Simulation summary

K2CdZnAs2 (P-6m2) by PBEsol -> unit-cell volume (6 atoms) 166.6 Å³
Cs2Y2OF6 (Immm, orthorhombic) by HSE06 -> cell volume (Z = 4) 920.5 Å³
InGaAlAs3 (P3m1, trigonal) by PBE -> volume of the conventional unit cell (12 atoms) 312.7 Å³
ZnHg3S2Se2 (C2) by r²SCAN+D3(BJ) -> conventional cell volume 407.1 Å³, number of atoms in the cell 16
OsIr (Pmma, orthorhombic) by PBE -> volume of the conventional unit cell 57.52 Å³, number of formula units Z 2
ordered CdSe0.5Te0.5 (R3m, rhombohedral) by Stillinger-Weber (force field) -> unit cell volume (hexagonal axes, 12 atoms) 368.8 Å³
SiB2O5 (I-4, tetragonal) by r2SCAN -> unit-cell volume (Z = 4) 787.2 Å³, volume per atom 24.60 Å³
nadorite (PbSbO2Cl) by PBEsol -> cell volume V 368.3 Å³, number of formula units Z 4
TiNbCu2 (Pmm2, orthorhombic) by optB86b-vdW -> cell volume 58.70 Å³, number of formula units Z 1, volume per atom 14.68 Å³
body-centered cubic Sn by PBE -> cell volume V 54.81 Å³, number of atoms in the cell 2
ZnO (P6_3/mmc, hexagonal) by MACE-MPA-0+D3(BJ) (machine-learned potential) -> unit cell volume 55.18 Å³, number of formula units Z 2
BaSrHf2O6 (R3m, rhombohedral) by MACE-MPA-0 (machine-learned potential) (remark: doubtful) -> unit cell volume (hexagonal axes) 436.1 Å³, number of atoms in the cell 30, volume per atom 14.54 Å³
CsBiMoSe5 (P1, triclinic) by r2SCAN -> unit cell volume 2580 Å³, number of atoms in the cell 80
Ag3In3Te5Se (Cm) by PET-OMAD-S (machine-learned potential) -> unit-cell volume 609.4 Å³, number of atoms in the cell 24
Rb2HgF4 (I4/mmm) by PET-OMAD-S (machine-learned potential) -> cell volume 287.3 Å³, number of atoms in the cell 14
Hf2NiGeSi (C2/m, monoclinic) by PBEsol -> unit cell volume (20 atoms) 312.8 Å³, volume per atom 15.64 Å³
rock-salt AgCl (Fm-3m) by HSE06+D3 -> unit-cell volume 165.5 Å³, number of atoms in the cell 8, volume per atom 20.69 Å³
rock-salt MgS by PBEsol -> volume of the conventional unit cell (Z = 4) 138.8 Å³
TlBiF6 (Amm2, orthorhombic) by r2SCAN -> unit cell volume (16 atoms) 202.4 Å³
Lu5Si3C (P6_3/mcm, hexagonal) by r2SCAN -> cell volume V 360.7 Å³, number of formula units Z 2
Hf2Zr2O (C2/m, monoclinic) by r2SCAN -> conventional cell volume 186.9 Å³, number of atoms in the cell 10
V2Mn3Al (P4/mmm, tetragonal) by r2SCAN (remark: doubtful) -> volume of the conventional unit cell (6 atoms) 82.75 Å³
Be2Hf (P6/mmm, hexagonal) by SCAN+rVV10 -> unit cell volume (Z = 1) 38.50 Å³, volume per atom 12.83 Å³
tetragonal Ruddlesden-Popper Sr3Hf2O7 by PBE -> unit cell volume 361.0 Å³, number of formula units Z 2, volume per atom 15.04 Å³
Ga2In2As2PSb (P2) by optPBE-vdW -> unit cell volume 222.0 Å³, number of formula units Z 1
NbAgGe2 (P4/nmm) by PBEsol -> volume of the unit cell 131.0 Å³, number of formula units Z 2
CaBaS2 (R-3m, rhombohedral) by PBEsol -> unit cell volume (hexagonal axes) 322.7 Å³, number of formula units Z 3, volume per atom 26.89 Å³
BaSrHfTiO6 (F-43m, cubic) by PBEsol -> unit cell volume 522.1 Å³, number of atoms in the cell 40
SrHgIn2Ge (I4mm) by rev-vdW-DF2 -> cell volume V 276.9 Å³, number of atoms in the cell 10
TaNb2 (Cmmm) by r2SCAN -> unit cell volume (12 atoms) 216.5 Å³
ε-FeSi (P2_13, cubic) by MACE-MPA-0 (machine-learned potential) -> unit cell volume 85.95 Å³, number of atoms in the cell 8
ScAu (Pm-3m) by PET-MAD-S 1.6 (machine-learned potential) -> unit cell volume (Z = 1) 39.10 Å³